- Ca₃Zr₂SnN₆ (C2/m, #12), at 300 K: r²SCAN κph ∥ a 9.0 W m-1 K-1, b-axis lattice thermal conductivity 8.3 W m-1 K-1, κL along c 7.4 W m-1 K-1
- Pt₂Sc₂O₇ (Fd3̄m, #227), at 300 K: r²SCAN lattice thermal conductivity κL 16 W m-1 K-1, lattice contribution to thermal conductivity in the isotopically pure limit 17 W m-1 K-1, κL at 100 nm grain size 6.6 W m-1 K-1, lattice thermal diffusivity 6.0 mm²/s, isochoric heat capacity Cv 2.77 MJ/(m³ K), heat-capacity-weighted anharmonic linewidth (% of frequency) 1.9
- ruarsite (RuAsS) (P2₁/c, #14), at 600 K: r²SCAN lattice thermal conductivity κL 15 W m-1 K-1, lattice contribution to thermal conductivity in the isotopically pure limit 16 W m-1 K-1, κL at 100 nm grain size 9.4 W m-1 K-1, lattice thermal diffusivity 6.2 mm²/s, isochoric heat capacity Cv 2.46 MJ/(m³ K), heat-capacity-weighted anharmonic linewidth (% of frequency) 0.69
- Ca₅SeS₄ (C2/m, #12), at 600 K: r²SCAN κph ∥ a 4.4 W m-1 K-1, b-axis lattice thermal conductivity 5.7 W m-1 K-1, κL along c 4.4 W m-1 K-1
- YAlCO (P6₃mc, #186), at 300 K: r²SCAN κph ∥ a 20 W m-1 K-1, b-axis lattice thermal conductivity 20 W m-1 K-1, κL along c 21 W m-1 K-1
- Ca₃Zn₂P₄ (C2/m, #12), at 600 K: r²SCAN lattice thermal conductivity κL 2.0 W m-1 K-1, lattice contribution to thermal conductivity in the isotopically pure limit 2.0 W m-1 K-1, κL at 100 nm grain size 1.6 W m-1 K-1, lattice thermal diffusivity 0.98 mm²/s, isochoric heat capacity Cv 2.00 MJ/(m³ K), heat-capacity-weighted anharmonic linewidth (% of frequency) 4.4
- KNd(SO₄)₂ (P1̄, #2), at 300 K: r²SCAN lattice thermal conductivity κL 0.97 W m-1 K-1, lattice contribution to thermal conductivity in the isotopically pure limit 0.98 W m-1 K-1, κL at 100 nm grain size 0.89 W m-1 K-1, lattice thermal diffusivity 0.47 mm²/s, isochoric heat capacity Cv 2.09 MJ/(m³ K), heat-capacity-weighted anharmonic linewidth (% of frequency) 5.2
- EuHCl (P4/nmm), at 300 K: r²SCAN κph ∥ a 4.3 W m-1 K-1, b-axis lattice thermal conductivity 4.3 W m-1 K-1, κL along c 2.2 W m-1 K-1
- RhSbS (Pca21), at 600 K: r²SCAN κph ∥ a 8.8 W m-1 K-1, b-axis lattice thermal conductivity 8.1 W m-1 K-1, κL along c 9.8 W m-1 K-1
- AuO (C2/c, #15), at 600 K: r²SCAN lattice thermal conductivity κL 6.8 W m-1 K-1, lattice contribution to thermal conductivity in the isotopically pure limit 6.8 W m-1 K-1, κL at 100 nm grain size 5.3 W m-1 K-1, lattice thermal diffusivity 2.8 mm²/s, isochoric heat capacity Cv 2.43 MJ/(m³ K), heat-capacity-weighted anharmonic linewidth (% of frequency) 1.8
- Ti₂VO₄ (Fdd2, #43), at 300 K: r2SCAN+U κph ∥ a 9.7 W m-1 K-1, b-axis lattice thermal conductivity 8.4 W m-1 K-1, κL along c 13 W m-1 K-1
- orthorhombic antiperovskite Ca₃GeO (Pnma, #62), at 300 K: r²SCAN lattice thermal conductivity κL 2.8 W m-1 K-1, lattice contribution to thermal conductivity in the isotopically pure limit 2.9 W m-1 K-1, κL at 100 nm grain size 2.6 W m-1 K-1, lattice thermal diffusivity 1.5 mm²/s, isochoric heat capacity Cv 1.81 MJ/(m³ K), heat-capacity-weighted anharmonic linewidth (% of frequency) 2.4
- AmOBr (P4/nmm, #129), at 300 K: r2SCAN+rVV10 κph ∥ a 7.2 W m-1 K-1, b-axis lattice thermal conductivity 7.2 W m-1 K-1, κL along c 0.87 W m-1 K-1
- DyZnPO (R-3m), at 300 K: r²SCAN κph ∥ a 9.2 W m-1 K-1, b-axis lattice thermal conductivity 9.2 W m-1 K-1, κL along c 5.1 W m-1 K-1
- Na₄La₃CeS₈ (R3̄m, #166), at 300 K: r2SCAN+rVV10 κph ∥ a 4.1 W m-1 K-1, b-axis lattice thermal conductivity 4.1 W m-1 K-1, κL along c 2.2 W m-1 K-1
- SrAl₂As₂ (R3̄m, #166), at 300 K: r2SCAN+rVV10 lattice thermal conductivity κL 12 W m-1 K-1, lattice contribution to thermal conductivity in the isotopically pure limit 12 W m-1 K-1, κL at 100 nm grain size 7.9 W m-1 K-1, lattice thermal diffusivity 8.0 mm²/s, isochoric heat capacity Cv 1.55 MJ/(m³ K), heat-capacity-weighted anharmonic linewidth (% of frequency) 0.76